DFT results

Mg3MoN4 [Pmn21], O_N center, 4b lattice site, (x, y, z) = (0.23, 0.68, 0.6), host decomposition phases as chemical reservoirs; r2SCAN with HSE06 band edges (remark: further charges may be stable); defect formation energy at the valence band maximum (q = 0) 2.19 eV
RuIn3 [P42/mnm], interstitial H, in the growth that favours it most; r2SCAN with HSE06 band edges; defect formation energy at the valence band maximum (q = +1) 0.57 eV; defect formation energy at the valence band maximum (q = 0) 1.12 eV; defect formation energy at the valence band maximum (q = -1) 1.83 eV
LaSb3Te6 [P21/m], interstitial Sb, in the growth that favours it most; r2SCAN+rVV10 with HSE06 band edges (remark: further charges may be stable); defect formation energy at the valence band maximum (q = +3) 0.41 eV; defect formation energy at the valence band maximum (q = +2) 0.74 eV; defect formation energy at the valence band maximum (q = +1) 1.06 eV
ordered GeTe0.5Se0.5 [Pm], F_Te center, at the chemical potential limit most favorable to the defect; r2SCAN+rVV10 with HSE06 band edges (remark: further charges may be stable); defect formation energy at the valence band maximum (q = +1) 1.14 eV; defect formation energy at the valence band maximum (q = -1) 1.43 eV
walstromite (BaCa2Si3O9), Nd_Ca center, Wyckoff position 2i (0.27, 0.22, 0.49), at the chemical potential limit that most favours the defect; r2SCAN with HSE06 band edges; defect formation energy at the valence band maximum (q = +1) -4.03 eV; defect formation energy at the valence band maximum (q = -1) 7.54 eV
Li8N2Se [I41md], O_N center, at the chemical potential limit most favorable to the defect; r2SCAN with HSE06 band edges (remark: further charges may be stable); defect formation energy at the valence band maximum (q = -1) 5.41 eV
HfO2 [P42/nmc], C on O's site, in the growth that favours it most; r2SCAN with HSE06 band edges (remark: further charges may be stable); defect formation energy at the valence band maximum (q = +4) -9.11 eV; defect formation energy at the valence band maximum (q = +3) -5.78 eV; defect formation energy at the valence band maximum (q = +2) -2.19 eV; defect formation energy at the valence band maximum (q = 0) 3.93 eV; defect formation energy at the valence band maximum (q = -1) 7.67 eV; defect formation energy at the valence band maximum (q = -2) 10.28 eV
CsAs2Se3 [Pnma], V_Se center, defect on 8d at 0.12, 0.51, 0.34, under the growth conditions where it forms most easily; r2SCAN+rVV10 with HSE06 band edges (remark: further charges may be stable); defect formation energy at the valence band maximum (q = +2) -0.30 eV; defect formation energy at the valence band maximum (q = +1) 0.32 eV; defect formation energy at the valence band maximum (q = 0) 1.11 eV; defect formation energy at the valence band maximum (q = -1) 2.71 eV; defect formation energy at the valence band maximum (q = -2) 4.30 eV
ZnWO3F2 [Cmcm], Tm_Zn center, at the chemical potential limit most favorable to the defect; r2SCAN with HSE06 band edges (remark: further charges may be stable); defect formation energy at the valence band maximum (q = +1) -2.91 eV; defect formation energy at the valence band maximum (q = 0) 1.48 eV
ordered Ga0.25Al0.75Sb [P-43m], Sb_Ga center, at the chemical potential limit most favorable to the defect; r2SCAN+rVV10 with HSE06 band edges (remark: further charges may be stable); defect formation energy at the valence band maximum (q = +2) 0.43 eV; defect formation energy at the valence band maximum (q = +1) 0.81 eV; defect formation energy at the valence band maximum (q = 0) 1.58 eV
layered monoclinic GeSe2, N_Se center, at (0.43, 0.17, 0.4), Wyckoff 4e, for the growth condition that minimizes the defect's E_f; r2SCAN+rVV10 with HSE06 band edges; defect formation energy at the valence band maximum (q = +3) 2.76 eV; defect formation energy at the valence band maximum (q = +2) 2.81 eV; defect formation energy at the valence band maximum (q = +1) 2.30 eV; defect formation energy at the valence band maximum (q = 0) 2.78 eV; defect formation energy at the valence band maximum (q = -1) 3.59 eV
Hf3O3N2 [Cm], Mn_Hf center, under growth conditions most conducive to the defect, on the 2a site at (0.05, 0, 0.68); r2SCAN with HSE06 band edges; defect formation energy at the valence band maximum (q = +3) 2.02 eV; defect formation energy at the valence band maximum (q = +2) 2.13 eV; defect formation energy at the valence band maximum (q = +1) 2.45 eV; defect formation energy at the valence band maximum (q = 0) 3.09 eV; defect formation energy at the valence band maximum (q = -1) 4.38 eV; defect formation energy at the valence band maximum (q = -2) 7.05 eV